Computed values

| crystal | space group | method | result |
|---|---|---|---|
| monoclinic tin sesquisulfide | C2/m | DFT (LDA) | unit cell volume 215.6 Å³; number of formula units Z 2 |
| monoclinic magnesium germanium phosphide | Cm | DFT-PBEsol | cell volume V (8 atoms) 179.0 Å³ |